Simulation summary

Formula	Symmetry	Theory	Result
cubic Ca1 H6 Mg1 Pd2	Fm-3m, no. 225	DFT (PBEsol)	unit-cell volume 378.0 Å³; number of atoms in the cell 40
tetragonal As1 O1 Se2 Y1	P4/nmm, no. 129	r2SCAN+rVV10	cell volume (10 atoms) 203.7 Å³
trigonal Ag1 Al1 Se2	P3m1, no. 156	MACE-MPA-0+D3(BJ) (machine-learned potential)	unit-cell volume (Z = 1) 84.07 Å³
rhombohedral Al3 Ga2 P5	R3m, no. 160	SG4	unit cell volume (hexagonal axes, 30 atoms) 604.8 Å³
L10 PdAu	P4/mmm, no. 123	EAM (force field)	volume of the conventional unit cell (2 atoms) 31.66 Å³
cubic Al1 Hf1 Ir1 Mg1	F-43m, no. 216	OFR2	volume of the conventional unit cell (16 atoms) 256.9 Å³; volume per atom 16.06 Å³
monoclinic Al2 Ga2 N3 Sb1	Pm, no. 6	PET-MAD-S 1.6 (machine-learned potential)	unit-cell volume (Z = 1) 117.4 Å³
orthorhombic Ge1 Si1 Ti2	Pmma, no. 51	SCAN	volume of the unit cell (8 atoms) 137.7 Å³; volume per atom 17.21 Å³